DFT results

compound, space group, method, volume of the unit cell (Z = 1) [Å³], volume per atom [Å³]
MoVN₂, P6̄m2, r2SCAN+D3(BJ), 36.82, 9.206